First-principles data

hexagonal La5 Rh1 Te4 (P6_3/mmc) by r²SCAN+rVV10 → cell volume (Z = 2) 645.2 Å³
trigonal In1 La1 Si2 (P-3m1) by r²SCAN → unit cell volume (8 atoms) 190.2 Å³, volume per atom 23.77 Å³
LuMn4Si2 (P42/mnm) by r²SCAN → cell volume (14 atoms) 215.5 Å³
tetragonal Pd1 Ti1 Zr1 (P4/nmm) by GGA-PBEsol → cell volume 104.9 Å³, number of atoms in the cell 6
orthorhombic C3 N1 Ti4 (Cmmm) by GGA-PBEsol → volume of the unit cell (Z = 2) 155.7 Å³, volume per atom 9.733 Å³
Fr6Se2IBr (P-6m2) by MS-PBEl → volume of the unit cell 654.0 Å³, number of formula units Z 1
orthorhombic S1 Sb2 Se3 Sn1 (Pnma) by r²SCAN+rVV10 → unit cell volume (28 atoms) 716.8 Å³, volume per atom 25.60 Å³
monoclinic Cr1 Fe1 O5 Y1 (P2_1/c) by r²SCAN+U → cell volume (Z = 4) 357.1 Å³
tetragonal Bi1 Lu1 Zr1 (P4/nmm) by PBEsol+U → conventional cell volume (Z = 2) 149.7 Å³, volume per atom 24.95 Å³
monoclinic Ca2 O8 Ti3 (C2/m) by r²SCAN → unit cell volume (Z = 2) 319.3 Å³
hexagonal Al2 Ga1 Mn1 (P6_3/mmc) by r²SCAN (remark: doubtful) → cell volume 119.8 Å³, number of formula units Z 2
monoclinic As3 Ga1 In3 Sb1 (Cm) by GGA-PBEsol → volume of the conventional unit cell 451.8 Å³, number of formula units Z 2, volume per atom 28.24 Å³
orthorhombic Al2 As1 P1 (Pmc2_1) by GGA-PBEsol → cell volume 173.2 Å³, number of atoms in the cell 8
trigonal Ba1 C2 In2 (P-3m1) by r²SCAN → volume of the unit cell 95.90 Å³, number of formula units Z 1
tetragonal Cu1 Ir2 Sc3 (P4/mmm) by LAK → unit cell volume (6 atoms) 104.4 Å³, volume per atom 17.39 Å³
K4CdP2 (R-3m) by GGA-PBEsol → unit cell volume (hexagonal axes, Z = 3) 736.3 Å³, volume per atom 35.06 Å³